Calculated properties

GGA-PBE gives CsCl-type TiRu a volume of the unit cell of 29.24 Å³ and a number of formula units Z of 1.

r2SCAN+rVV10 predicts that monoclinic potassium hexabromotellurate(IV) in P21/c has a volume of the unit cell (Z = 2) of 594.4 Å³.

HSE06+D3 gives tetragonal BiGa2Se4 in P4/nnc a volume of the unit cell of 710.6 Å³ and a number of formula units Z of 4.

PET-OMAD-S+D3(BJ) (machine-learned potential) predicts that GaS in R-3m has a volume of the unit cell (hexagonal axes, 12 atoms) of 243.0 Å³.

r2SCAN+rVV10 gives RbTaCl6 in C2/c a volume of the unit cell of 853.4 Å³ and a number of formula units Z of 4.

r2SCAN+rVV10 gives Ba2ZrTiS6 in Fm-3m a volume of the unit cell of 944.2 Å³ and a number of formula units Z of 4.

r2SCAN-L predicts that TiRuRhSn in F-43m has a volume of the unit cell (Z = 4) of 251.7 Å³.

optPBE-vdW gives orthorhombic Zr2CuAg3Si4 in C222 a volume of the unit cell (Z = 2) of 336.5 Å³.

r²SCAN predicts that orthorhombic Sc3GaSi2 in Immm has a volume of the unit cell (12 atoms) of 223.3 Å³ and a volume per atom of 18.61 Å³.

HSE predicts that tetragonal CaCo2SiPb in I4mm has a volume of the unit cell (Z = 2) of 177.3 Å³ and a volume per atom of 17.73 Å³.

r²SCAN predicts that trigonal CsKZn2P2 in P-3m1 has a volume of the unit cell of 156.8 Å³, a number of atoms in the cell of 6 and a volume per atom of 26.14 Å³.

r2SCAN+rVV10 gives trigonal Ac2TeSe2 in P-3m1 a volume of the unit cell of 177.6 Å³ and a number of formula units Z of 1.

GGA-PBEsol predicts that tetragonal Li2AlF5 in P4/mmm has a volume of the unit cell of 98.02 Å³ and a number of atoms in the cell of 8.

r²SCAN gives orthorhombic IrB2 (iridium diboride) in Pmmn a volume of the unit cell (Z = 2) of 57.12 Å³ and a volume per atom of 9.521 Å³.

r²SCAN gives HfNb3 in Cmcm a volume of the unit cell (Z = 4) of 304.3 Å³.

r²SCAN gives tetragonal Zr5Si6Se4 in P4/n a volume of the unit cell (30 atoms) of 556.8 Å³ and a volume per atom of 18.56 Å³.

r2SCAN+rVV10 predicts that orthorhombic K2Ni4P3 in Amm2 has a volume of the unit cell (Z = 2) of 347.0 Å³.

r²SCAN predicts that B20 cobalt monogermanide has a volume of the unit cell (Z = 4) of 96.14 Å³.

HSE predicts that orthorhombic Mg2SiO4 (dimagnesium silicate) in Fddd has a volume of the unit cell (Z = 8) of 584.0 Å³.

GGA-PBEsol gives cubic KRbAgRhF6 in F-43m a volume of the unit cell (Z = 4) of 637.0 Å³ and a volume per atom of 15.92 Å³.

r2SCAN+rVV10 predicts that rhombohedral Ga5AlAs6 in R3 has a volume of the unit cell (hexagonal axes) of 811.6 Å³ and a number of formula units Z of 3.

HSE06+D3(BJ) predicts that In2Ga2STe3 in Pm has a volume of the unit cell (8 atoms) of 232.8 Å³.

r²SCAN gives rhombohedral Ba3Ir(CN)3 in R-3c a volume of the unit cell (hexagonal axes) of 1302 Å³ and a number of formula units Z of 6.

GGA-PBEsol predicts that cubic Sr4Al6O12Te in I-43m has a volume of the unit cell (46 atoms) of 833.5 Å³ and a volume per atom of 18.12 Å³.